| Crystal | Space group | System | Functional | Remark | Result |
|---|---|---|---|---|---|
| scandium orthotantalate | C2/c | conduction electrons | r2SCAN+SOC | - | Seebeck coefficient S at T = 300 K and doping concentration 1e+18 cm⁻³ -613 uV/K; Seebeck coefficient S at T = 300 K and doping concentration 1e+19 cm⁻³ -415 uV/K; Seebeck coefficient S at T = 300 K and doping concentration 1e+20 cm⁻³ -224 uV/K; Seebeck coefficient S at T = 300 K and doping concentration 1e+21 cm⁻³ -93 uV/K |
| Fe3MnSc2 | P63/mmc | - | r2SCAN | - | main component Vzz of the EFG tensor at Sc 0.44 ×10²¹ V/m²; η of the EFG at Sc 0.00; abs(CQ) for Sc 2.33 MHz; position of the highest-frequency peak in the scandium NQR spectrum 0.499 MHz; main component Vzz of the EFG tensor at Mn -3.16 ×10²¹ V/m²; η of the EFG at Mn 0.00 |
| MnReV2 | Fm-3m | - | r2SCAN | - | density 10.56 g/cm³; energy above the lowest-energy combination of other phases 21 meV per atom; E_coh 5.34 eV/atom; total DOS at the Fermi energy 0.53 per eV per atom |
| NbPt2 in contact with Ge(111) | - | - | r2SCAN with HSE06 band edges | this method failed its lab check | electron barrier height 0.74 eV; hole barrier height -0.08 eV |
| Ta2PtS6 | C2/m | Se-on-S substitution (Se_S) (site 2 of 3), 1 in 18 | HSE06+D3(BJ) | - | density of states N(E) averaged over approximately EF ± 0.4 eV 0.060 states/eV per atom |
| rutile niobium(IV) oxide(001) surface | - | NbO2 termination above NbO2 | r2SCAN | - | γ_surf 1.40 J/m² |
| TiGa2MgO6 | R3 | - | PBEsol | - | lowest zone-center optical phonon frequency (negative if imaginary) 153.7 1/cm |
| Al host with B solute at T = 600 K | - | - | r2SCAN | - | segregation free energy at grain boundaries (ΔF_seg) -0.772 eV; strongest segregation energy -1.064 eV; change in crystal volume due to one solute atom 10.826 Å^3 |
| SnRh8La3 | R3m | - | r2SCAN | - | reflectivity for light of wavelength 450 nm 54 %; reflectivity for light of wavelength 550 nm 57 %; reflectivity for light of wavelength 633 nm 66 %; reflectivity for light of wavelength 650 nm 67 % |
| SrSc2F8 | C2/m | interstitial F | r2SCAN with HSE06 band edges | - | trap level Et − Ev (1+/0) 1.19 eV; trap depth Ec − Et (1+/0) 6.91 eV; trap level Et − Ev (0/1-) 2.18 eV; trap depth Ec − Et (0/1-) 5.93 eV |
| Co7Ni | Fm-3m | dilute Ag solute | r2SCAN | - | enthalpy of dissolution per Ag atom 1.59 eV; silver solution energy E_sol at saturation 1.59 eV; volume change per Ag solute atom 6.8 Å^3 |
| SnSrS3 | Cmcm | - | AM05 | doubtful: it includes the strain energy of another functional's geometry | formation enthalpy -1.01 eV/atom |
| GaFeCa2O5 | Pnma | at 600 K | r2SCAN+U | - | cubic anharmonic force as a percentage of the harmonic force at classical thermal displacements 24; Γ_4ph as a percentage of Γ_total for heat-carrying phonons 13; coherence contribution to lattice thermal conductivity in percent 44 |
| VCaTlO4 | P21/m | - | r2SCAN+rVV10 | - | energy cost of exfoliation per unit area (ΔE_exf) 19.5 meV Å⁻²; E_exf 47 meV per atom; ionisation energy I of the free-standing layer 6.51 eV |
| Zn2Ti6C | Fm-3m | - | PBEsol | - | formation enthalpy -0.30 eV/atom |
| Mg2Ir2Al | Immm | (010) surface, 11.1 Å film | r2SCAN | - | nearest-neighbor distance averaged over all atoms 2.508 Å; z_max − z_min of the slab's atomic positions 10.31 Å; minimum interatomic distance 2.354 Å |
| Fm-3m PbS(100) with a F-43m YPtSb(100) overlayer | - | - | r2SCAN+rVV10 | - | interface separation energy 0.87 J/m²; shortest interfacial contact distance 2.47 Å |
| GaInRh2 | P4/mmm | - | r2SCAN | - | mean interband ε″ (800–2500 nm) 20 |
| PtSn2S6 | C2/m | -0.5% biaxial strain in the (001) plane | r2SCAN+D3(BJ) | - | average volume per atom 21.5 Å³/atom |
| BiPd4BaAs2 | P4/mmm | - | r2SCAN | - | imaginary part of the interband dielectric function at 0.5 eV 28; imaginary part of the interband dielectric function at 0.75 eV 27; imaginary part of the interband dielectric function at 1 eV 28; imaginary part of the interband dielectric function at 1.25 eV 25; imaginary part of the interband dielectric function at 1.5 eV 24; imaginary part of the interband dielectric function at 2 eV 9.9 |
| RhAgLiCl6 | P-31c | - | r2SCAN | - | mean Bader charge on lithium atoms 0.91 e; mean Bader charge on silver atoms 0.78 e; mean Bader charge on rhodium atoms 1.11 e; mean Bader charge on chlorine atoms -0.47 e |
| In3AuPd2 | P-3m1 | - | BEEF-vdW | - | formation enthalpy -0.34 eV/atom |
| Ir3RhLa2Ge4 | P-4m2 | - | r2SCAN | - | B0 157 GPa |
| NaLa2C3O9F | P-6m2 | - | r2SCAN | - | Frohlich constant for electrons 7.23; Fröhlich polaron coupling constant for holes 6.82; mean LO phonon frequency ωLO 53 meV |